Computed values

## InCdAg₂La (P4/mmm)
PBEsol results
volume of the conventional unit cell (Z = 2): 236.3 Å³

## YAG (yttrium aluminum garnet)
r2SCAN results
volume of the unit cell (Z = 8): 1733 Å³

## In₄N₃As (Amm2)
GFN1-xTB (tight binding) results
unit cell volume (Z = 2): 310.4 Å³

## SrSi₄O₉ (C2)
r2SCAN results
cell volume V: 798.0 Å³
number of atoms in the cell: 56

## Mg₃SSeTe (Imm2)
r2SCAN+SOC results
unit cell volume (12 atoms): 327.1 Å³

## ZnPdNd (P6̄2m)
r2SCAN results
unit-cell volume (Z = 3): 187.6 Å³

## TaTi₁₅N₁₆S₈ (P3m1)
r2SCAN results
cell volume (Z = 1): 485.2 Å³

## magnesium metasilicate (C2/m)
MACE-MPA-0 (machine-learned potential) results
volume of the unit cell: 188.6 Å³
number of atoms in the cell: 20

## CsAlPO₄F (P3)
HSEsol results
conventional cell volume: 144.6 Å³
number of atoms in the cell: 8

## κ-AlFe₃C
PBE results
unit-cell volume (5 atoms): 53.37 Å³

## pyrochlore Gd₂Pb₂O₇
r2SCAN results
unit cell volume: 1242 Å³
number of atoms in the cell: 88

## Bi₄AuPd (P2₁/c)
PBEsol results
unit cell volume (Z = 2): 315.8 Å³
volume per atom: 26.32 Å³